Simulation summary

[r²SCAN+D3(BJ)] monoclinic LaY5Cl6 in Cm, no. 8 (remark: doubtful: the reference from which the result counts may be unsound): mixing energy relative to YCl and LaCl in the R-3m structure = -4.203 meV atom⁻¹